Calculated properties

When Ti6RuSn2 in P-62m is calculated with r2SCAN, the largest spin magnetic moment in an atom-centered sphere is 0.36 Bohr magnetons. We ran r2SCAN on orthorhombic Rh3Ce2Si5 in Ibam, No. 72 and found that its largest spin magnetic moment in an atom-centered sphere is 0.70 Bohr magnetons and its energy of the lowest competing magnetic order relative to the lowest altermagnetic order is -8.7 meV per magnetic atom. When orthorhombic Zr2FeCaN4 in Cmcm, No. 63 is calculated with r2SCAN, the largest spin magnetic moment in an atom-centered sphere is 2.77 Bohr magnetons. We ran r2SCAN on tetragonal Pt9Fe2Ta in P4/mmm, No. 123 and found that its largest spin magnetic moment in an atom-centered sphere is 3.61 Bohr magnetons.